First-principles data

At the SCAN level, sodium lutetium sulfide in R$\bar{3}$m shows a volume of the conventional unit cell (hexagonal axes) of 255.2 Å³, a number of formula units Z of 3 and a volume per atom of 21.27 Å³.

At the DFT (PBEsol) level, LaYO3 in C2/m shows a volume of the conventional unit cell of 294.0 Å³, a number of formula units Z of 4 and a volume per atom of 14.70 Å³.

According to r2SCAN meta-GGA, Ti$_{2}$AlB$_{6}$ in P6/mmm has a volume of the conventional unit cell (Z = 1) of 76.50 Å³.

At the r²SCAN+rVV10 level, Ce$_{4}$Bi$_{2}$O in I4/mmm shows a volume of the conventional unit cell (14 atoms) of 398.2 Å³.

At the Stillinger-Weber (force field) level, CdHg$_{2}$ZnS$_{4}$ in Cm shows a volume of the conventional unit cell of 378.0 Å³ and a number of formula units Z of 2.

According to PET-MAD-S 1.6 (machine-learned potential), CsCdP in P4/nmm has a volume of the conventional unit cell (Z = 2) of 178.4 Å³.

According to DFT (PBEsol), ZnGaSnAs$_{3}$ in Imm2 has a volume of the conventional unit cell of 291.7 Å³ and a number of atoms in the cell of 12.

At the r2SCAN meta-GGA level, Zn$_{2}$InSb$_{2}$ in I4/mmm shows a volume of the conventional unit cell of 253.5 Å³ and a number of atoms in the cell of 10.

According to DFT (PBEsol), Ta$_{8}$Ru$_{3}$Mg in P4/mmm has a volume of the conventional unit cell of 200.5 Å³ and a number of atoms in the cell of 12.

At the r2SCAN meta-GGA level, Ni2AuZn3 in P4/mmm shows a volume of the conventional unit cell (6 atoms) of 77.87 Å³ and a volume per atom of 12.98 Å³.

At the PET-OMat-S (machine-learned potential) level, Au$_{3}$CuSn$_{3}$ in R$\bar{3}$ shows a volume of the conventional unit cell (hexagonal axes, 42 atoms) of 964.1 Å³.

According to DFT (PBEsol), HfV$_{2}$Se$_{4}$ in Imma has a volume of the conventional unit cell (Z = 4) of 540.7 Å³ and a volume per atom of 19.31 Å³.

According to WC, Al$_{2}$Cu in P$\bar{3}$m1 has a volume of the conventional unit cell of 43.01 Å³ and a number of atoms in the cell of 3.

At the PET-OMat-S (machine-learned potential) level, 3C-silicon carbide in F$\bar{4}$3m shows a volume of the conventional unit cell (Z = 4) of 83.81 Å³.

According to HSE06 hybrid DFT, dititanium carbide in P$\bar{3}$m1 has a volume of the conventional unit cell (Z = 1) of 39.28 Å³.

At the r2SCAN meta-GGA level, ZrGa$_{3}$ in I4/mmm shows a volume of the conventional unit cell (8 atoms) of 137.5 Å³.

At the EAM (force field) level, W$_{6}$Ag in R$\bar{3}$ shows a volume of the conventional unit cell (hexagonal axes, 21 atoms) of 343.1 Å³ and a volume per atom of 16.34 Å³.

At the r²SCAN+rVV10 level, RbErO$_{2}$ in R$\bar{3}$m shows a volume of the conventional unit cell (hexagonal axes) of 196.8 Å³ and a number of formula units Z of 3.

At the r²SCANh level, Cr2V2O2(BO4)(PO4) in C2 shows a volume of the conventional unit cell of 325.4 Å³, a number of formula units Z of 2 and a volume per atom of 10.17 Å³.

According to PET-OMAD-S (machine-learned potential), PbHg$_{3}$Se$_{3}$Te in Pmm2 has a volume of the conventional unit cell of 260.3 Å³, a number of formula units Z of 1 and a volume per atom of 32.53 Å³.

At the HSE06 hybrid DFT level, LaCuSe$_{2}$ in P6$_{3}$/mmc shows a volume of the conventional unit cell (8 atoms) of 269.2 Å³.

At the PBE+D3(BJ) level, Sc$_{2}$Sb$_{2}$S$_{3}$Te$_{3}$ in Cm shows a volume of the conventional unit cell (20 atoms) of 533.1 Å³ and a volume per atom of 26.65 Å³.

At the r2SCAN meta-GGA level, K$_{2}$NaTaSe$_{6}$ in P$\bar{4}$2m shows a volume of the conventional unit cell of 610.6 Å³, a number of formula units Z of 2 and a volume per atom of 30.53 Å³.

At the DFT (PBEsol) level, L12 LaPd$_{3}$ shows a volume of the conventional unit cell of 71.84 Å³ and a number of formula units Z of 1.